DFT results

r2SCAN gives HNiPd (P4/mmm, tetragonal) a cell volume V (Z = 1) of 28.35 Å³. PBE0 gives RbC8 (Fddd) a cell volume V of 951.1 Å³ and a number of atoms in the cell of 72. PET-OMat-S+D3(BJ) (machine-learned potential) predicts that Ga4AlSb5 (R3m) has a cell volume V (hexagonal axes, 30 atoms) of 866.1 Å³. PBEsol gives orthorhombic BCr a cell volume V (Z = 4) of 65.07 Å³. r2SCAN predicts that Ac4N7 (P-1) has a cell volume V (11 atoms) of 188.1 Å³. PBEsol gives CLi<sub>6</sub>S (P-6m2, hexagonal) (remark: doubtful) a cell volume V (8 atoms) of 97.91 Å³ and a volume per atom of 12.24 Å³. MACE-MPA-0 (machine-learned potential) gives Ba<sub>3</sub>N<sub>2</sub> (C2/m, monoclinic) a cell volume V (30 atoms) of 923.4 Å³ and a volume per atom of 30.78 Å³. HSE06 gives Ta2GaGe (R3m) a cell volume V (hexagonal axes, 12 atoms) of 201.9 Å³ and a volume per atom of 16.83 Å³. rVV10 gives Ba4Au3Ge20 (Pm-3n) a cell volume V (Z = 2) of 1353 Å³. HSE06 predicts that CCo<sub>3</sub>In (Pm-3m, cubic) (remark: doubtful: the cells may be in different spin or electronic states, so their differences needn't come from the stated change) has a cell volume V of 53.44 Å³ and a number of formula units Z of 1. r2SCAN predicts that As<sub>4</sub>BeGe<sub>2</sub>Zn (I-42m, tetragonal) has a cell volume V (16 atoms) of 337.4 Å³. r2SCAN predicts that ilmenite-type AsLiO<sub>3</sub> has a cell volume V (hexagonal axes, 30 atoms) of 284.7 Å³ and a volume per atom of 9.490 Å³. SOGGA gives CuSb<sub>2</sub>Te<sub>2</sub>Tl<sub>3</sub> (P-4m2, tetragonal) a cell volume V of 265.1 Å³ and a number of formula units Z of 1. r2SCAN predicts that CrPd15In4 (P4/mmm) has a cell volume V of 314.6 Å³ and a number of atoms in the cell of 20. PBE predicts that Ge<sub>2</sub>Li<sub>5</sub> (Immm, orthorhombic) has a cell volume V (28 atoms) of 509.0 Å³. PBEsol gives BiCl<sub>6</sub>Lu (R3, rhombohedral) a cell volume V (hexagonal axes, Z = 3) of 781.7 Å³. PBEsol gives AuGaTi (F-43m, cubic) a cell volume V of 218.0 Å³ and a number of formula units Z of 4. PET-MAD-S 1.6 (machine-learned potential) gives marcasite-type As<sub>2</sub>Ru a cell volume V of 101.5 Å³ and a number of formula units Z of 2. r2SCAN gives BeO<sub>2</sub>Zn (Pna2<sub>1</sub>, orthorhombic) a cell volume V (Z = 4) of 144.5 Å³. HSE06 predicts that CuF<sub>4</sub>Li (Cmmm, orthorhombic) has a cell volume V of 129.1 Å³, a number of atoms in the cell of 12 and a volume per atom of 10.76 Å³. MACE-MPA-0 (machine-learned potential) gives Cu<sub>3</sub>IrTi<sub>2</sub>W<sub>2</sub> (I4mm, tetragonal) a cell volume V (Z = 2) of 230.6 Å³. PET-OMat-S (machine-learned potential) predicts that CsGaHg<sub>2</sub>Te<sub>4</sub> (I222, orthorhombic) has a cell volume V (Z = 2) of 676.4 Å³ and a volume per atom of 42.28 Å³. r2SCAN predicts that GeSi6C7 (Imm2) has a cell volume V of 295.2 Å³ and a number of atoms in the cell of 28. PBE predicts that Fe<sub>3</sub>Ni<sub>7</sub>Pr (R-3c, rhombohedral) has a cell volume V (hexagonal axes, Z = 6) of 900.9 Å³ and a volume per atom of 13.65 Å³. LDA gives NaCl-type InSb a cell volume V of 215.8 Å³ and a number of formula units Z of 4. r2SCAN gives BeCo<sub>2</sub>Si (Fm-3m, cubic) a cell volume V of 150.2 Å³, a number of atoms in the cell of 16 and a volume per atom of 9.390 Å³. r2SCAN+rVV10 gives LiSr2ReN4 (P21/m) a cell volume V of 235.0 Å³, a number of atoms in the cell of 16 and a volume per atom of 14.69 Å³. TPSS predicts that C<sub>2</sub>V<sub>2</sub>W (R-3m, rhombohedral) has a cell volume V (hexagonal axes) of 161.6 Å³ and a number of formula units Z of 3. HSE06 gives SSeSr<sub>5</sub>Te<sub>3</sub> (Cm, monoclinic) a cell volume V (20 atoms) of 680.8 Å³ and a volume per atom of 34.04 Å³. r2SCAN gives rhombohedral LaMnO<sub>3</sub> a cell volume V (hexagonal axes) of 359.0 Å³ and a number of atoms in the cell of 30. r2SCAN+D4 predicts that In2GaPAs2 (Cm) has a cell volume V (Z = 2) of 303.2 Å³ and a volume per atom of 25.27 Å³. r2SCAN gives PdTa (P4/mmm, tetragonal) a cell volume V (2 atoms) of 32.09 Å³.